Computed values

bixbyite In2O3 (Ia-3), C on O's site next to Ge on In's site
functional: hybrid DFT (HSE06)
remark: the host may rearrange around C_O–Ge_In(+7); C_O–Ge_In(+7) may not be converged; C_O(+6) may not be converged
binding energy (> 0 is attractive) for (C$_{\mathrm{O}}$–Ge$_{\mathrm{In}}$)$^{7+}$ from C$_{\mathrm{O}}^{6+}$ + Ge$_{\mathrm{In}}^{+}$: -1.33 eV

AcGe$_{3}$(100) surface (I4/mmm)
functional: DFT (r2SCAN)
work function φ: 3.93 eV

SrGaTaO$_{5}$ (C2/c)
functional: DFT (r2SCAN)
calculated electronic band gap: 4.17 eV

YSc$_{3}$O$_{6}$ (Ia$\bar{3}$)
functional: DFT (r2SCAN)
bulk modulus K: 175 GPa

Li$_{5}$In$_{4}$ (P$\bar{3}$m1)
functional: DFT (r2SCAN)
elastic tensor component C$_{11}$: 91.0 GPa
elastic tensor component C$_{12}$: 16.9 GPa
elastic tensor component C$_{13}$: 5.6 GPa
elastic tensor component C$_{33}$: 90.0 GPa
elastic tensor component C$_{44}$: 23.3 GPa
elastic tensor component C$_{14}$: -16.5 GPa

Sc6MoO12 (R-3), at 300 K
functional: DFT (r2SCAN)
ω at 50% κ$_{ph}$ accumulation: 70 cm^-1
ω at 90% κ$_{ph}$ accumulation: 230 cm^-1

Sc2ZnSe (Cmcm)
functional: DFT (r2SCAN)
interband imaginary permittivity ε″ at 0.5 eV: 53
interband imaginary permittivity ε″ at 0.75 eV: 48
interband imaginary permittivity ε″ at 1 eV: 28
interband imaginary permittivity ε″ at 1.25 eV: 19
interband imaginary permittivity ε″ at 1.5 eV: 15
interband imaginary permittivity ε″ at 2 eV: 8.2

BaBi2 (P21/m)
functional: r²SCAN+rVV10
remark: metallic, and in good metals electrons carry most of the heat
ratio of bulk modulus to shear modulus: 1.70
longitudinal wave speed c$_{L}$: 2.62 km/s
transverse wave speed c$_{T}$: 1.50 km/s
mean sound speed: 1.67 km/s
characteristic Debye temperature Θ: 149 K
κ$_{min}$: 0.28 W/m-K